DFT results

* Rb2TlGa3F12 in No. 166: DFT (r2SCAN) convex hull distance ΔE_hull 13 meV/atom, E_coh per atom 4.14 eV atom⁻¹, density ρ 4.76 g/cm³, formation enthalpy with spin-orbit coupling -2.870 eV atom⁻¹
* LaSb3Te6 in No. 11: r2SCAN+rVV10 convex hull distance ΔE_hull 33 meV/atom, E_coh per atom 3.31 eV atom⁻¹, density ρ 6.13 g/cm³, formation enthalpy with spin-orbit coupling -0.537 eV atom⁻¹
* NaCa2ScBr8 in No. 10: r2SCAN+rVV10 convex hull distance ΔE_hull 33 meV/atom, E_coh per atom 3.87 eV atom⁻¹, density ρ 3.58 g/cm³
* Fe3(P2O7)2 in No. 1: r2SCAN+U convex hull distance ΔE_hull 70 meV/atom, density ρ 3.10 g/cm³
* NaGeSbO5 in No. 15: DFT (r2SCAN) convex hull distance ΔE_hull 0.0 meV/atom, E_coh per atom 4.53 eV atom⁻¹, density ρ 5.00 g/cm³, formation enthalpy with spin-orbit coupling -1.812 eV atom⁻¹
* C17H17N3 in No. 2: r2SCAN+rVV10 convex hull distance ΔE_hull 179 meV/atom, E_coh per atom 5.01 eV atom⁻¹, density ρ 1.31 g/cm³
* InAlS3 in No. 11: r2SCAN+rVV10 convex hull distance ΔE_hull 96 meV/atom, E_coh per atom 4.04 eV atom⁻¹, density ρ 3.60 g/cm³
* Rb2KOBr in No. 123: r2SCAN+rVV10 convex hull distance ΔE_hull 30 meV/atom, E_coh per atom 2.86 eV atom⁻¹, density ρ 3.34 g/cm³
* Rb2GaAlS4 in No. 70: r2SCAN+rVV10 convex hull distance ΔE_hull 47 meV/atom, E_coh per atom 3.95 eV atom⁻¹, density ρ 2.96 g/cm³
* FeNbTe3 in No. 11: r2SCAN+rVV10 convex hull distance ΔE_hull 6 meV/atom, E_coh per atom 4.21 eV atom⁻¹, density ρ 6.59 g/cm³, formation enthalpy with spin-orbit coupling -0.359 eV atom⁻¹
* Cs2Na2TiTe4 in No. 21: r2SCAN+rVV10 convex hull distance ΔE_hull 13 meV/atom, E_coh per atom 3.21 eV atom⁻¹, density ρ 3.88 g/cm³, formation enthalpy with spin-orbit coupling -1.117 eV atom⁻¹
* CsK2AgO2 in No. 139: r2SCAN+rVV10 convex hull distance ΔE_hull 15 meV/atom, E_coh per atom 3.00 eV atom⁻¹, density ρ 4.19 g/cm³
* CaGd2O4 in No. 62: DFT (r2SCAN) convex hull distance ΔE_hull 75 meV/atom, E_coh per atom 6.57 eV atom⁻¹, density ρ 7.02 g/cm³
* Na2TlTiBr6 in No. 1: r2SCAN+U+rVV10 convex hull distance ΔE_hull 42 meV/atom, density ρ 4.26 g/cm³, formation enthalpy with spin-orbit coupling -1.422 eV atom⁻¹
* CoAuS2 in R-3m: DFT (r2SCAN) convex hull distance ΔE_hull 0.0 meV/atom, E_coh per atom 3.96 eV atom⁻¹, density ρ 7.89 g/cm³, formation enthalpy with spin-orbit coupling -0.436 eV atom⁻¹
* CoBr2·4H2O in No. 14: r2SCAN+U+rVV10 convex hull distance ΔE_hull 4 meV/atom, density ρ 2.86 g/cm³
* C6H16I2N2Pt in No. 15: r2SCAN+rVV10 convex hull distance ΔE_hull 143 meV/atom, E_coh per atom 3.96 eV atom⁻¹, density ρ 3.27 g/cm³, formation enthalpy with spin-orbit coupling -0.169 eV atom⁻¹
* LaAmCl4 in No. 15: r2SCAN+rVV10 convex hull distance ΔE_hull 18 meV/atom, E_coh per atom 4.58 eV atom⁻¹, density ρ 5.41 g/cm³, formation enthalpy with spin-orbit coupling -2.518 eV atom⁻¹
* GdPaO4 in No. 166: DFT (r2SCAN) convex hull distance ΔE_hull 0.0 meV/atom, E_coh per atom 7.60 eV atom⁻¹, density ρ 9.43 g/cm³, formation enthalpy with spin-orbit coupling -3.986 eV atom⁻¹
* Cu2InVSe4 in Ama2: DFT (r2SCAN) convex hull distance ΔE_hull 115 meV/atom, E_coh per atom 3.66 eV atom⁻¹, density ρ 5.09 g/cm³
* C12H38B4N2O6 in P-1: r2SCAN+rVV10 convex hull distance ΔE_hull 326 meV/atom, E_coh per atom 4.08 eV atom⁻¹, density ρ 1.19 g/cm³
* K3Mg2HgF9 in No. 164: DFT (r2SCAN) convex hull distance ΔE_hull 24 meV/atom, E_coh per atom 4.04 eV atom⁻¹, density ρ 4.16 g/cm³, formation enthalpy with spin-orbit coupling -3.082 eV atom⁻¹
* BaAgAuGeS4 in No. 5: r2SCAN+rVV10 convex hull distance ΔE_hull 10 meV/atom, E_coh per atom 4.09 eV atom⁻¹, density ρ 5.56 g/cm³, formation enthalpy with spin-orbit coupling -0.888 eV atom⁻¹
* Fe2P2O7 in No. 2: r2SCAN+U convex hull distance ΔE_hull 0.0 meV/atom, density ρ 3.85 g/cm³
* Li2CaPuCl8 in P-1: r2SCAN+U convex hull distance ΔE_hull 25 meV/atom, density ρ 2.93 g/cm³
* Ba3Np2PuO9 in No. 12: DFT (r2SCAN) convex hull distance ΔE_hull 30 meV/atom, E_coh per atom 6.28 eV atom⁻¹, density ρ 8.20 g/cm³, formation enthalpy with spin-orbit coupling -3.367 eV atom⁻¹
* CuFeI2Cl2 in P1: r2SCAN+U+rVV10 convex hull distance ΔE_hull 138 meV/atom, density ρ 4.13 g/cm³, formation enthalpy with spin-orbit coupling -0.549 eV atom⁻¹
* Na3BiCl6 in C2: r2SCAN+rVV10 convex hull distance ΔE_hull 8 meV/atom, E_coh per atom 3.15 eV atom⁻¹, density ρ 3.08 g/cm³, formation enthalpy with spin-orbit coupling -1.728 eV atom⁻¹
* BaCa2Ag2 in I4/mmm: DFT (r2SCAN) convex hull distance ΔE_hull 67 meV/atom, E_coh per atom 2.57 eV atom⁻¹, density ρ 4.29 g/cm³
* RbLaMgCl6 in P-31c: r2SCAN+rVV10 convex hull distance ΔE_hull 83 meV/atom, E_coh per atom 4.11 eV atom⁻¹, density ρ 2.68 g/cm³
* Na2ThP2 in No. 164: DFT (r2SCAN) convex hull distance ΔE_hull 0.0 meV/atom, E_coh per atom 4.02 eV atom⁻¹, density ρ 4.60 g/cm³, formation enthalpy with spin-orbit coupling -1.048 eV atom⁻¹
* PbNp2Br8 in No. 12: r2SCAN+rVV10 convex hull distance ΔE_hull 43 meV/atom, E_coh per atom 3.92 eV atom⁻¹, density ρ 6.24 g/cm³, formation enthalpy with spin-orbit coupling -1.593 eV atom⁻¹